First-principles data

* Sn<sub>2</sub>GeTe<sub>3</sub> (P-3m1): DFT-PBEsol unit cell volume 174.5 Å³, number of formula units Z 1
* ordered Cd<sub>0.8</sub>Zn<sub>0.2</sub>S<sub>0.6</sub>Se<sub>0.4</sub> (Cm): DFT-r2SCAN volume of the conventional unit cell 507.3 Å³, number of atoms in the cell 20
* LiCd3InS5 (Pm): r2SCAN+rVV10 volume of the conventional unit cell 478.4 Å³, number of formula units Z 2
* Mo2IrNi (P4/mmm): DFT (LDA) cell volume 53.65 Å³, number of formula units Z 1
* Al<sub>2</sub>Hf<sub>4</sub>CN (P-3m1): DFT-PBE volume of the unit cell (Z = 1) 130.1 Å³, volume per atom 16.27 Å³
* MoGdC<sub>3</sub> (Pmmn): PBE+U unit cell volume 126.0 Å³, number of formula units Z 2, volume per atom 12.60 Å³
* diplatinum silicide (Pt<sub>2</sub>Si) (P4/nmm): PET-OMat-S (machine-learned potential) cell volume V 91.67 Å³, number of formula units Z 2
* SnGeSi<sub>2</sub>O<sub>8</sub> (C2): DFT-r2SCAN conventional cell volume 362.4 Å³, number of formula units Z 2
* zinc germanate (Zn<sub>2</sub>GeO<sub>4</sub>) (I-42d): PET-OMat-S (machine-learned potential) unit cell volume (Z = 4) 353.8 Å³
* NaCd4As3 (R-3m): DFT-r2SCAN cell volume V (hexagonal axes, Z = 3) 589.4 Å³
* tetragonal thallium indium ditelluride (I4/mcm): DFT-r2SCAN cell volume V 545.4 Å³, number of atoms in the cell 16
* ZnHg<sub>2</sub>PbTe<sub>4</sub> (Aem2): DFT-PBEsol unit cell volume (32 atoms) 1136 Å³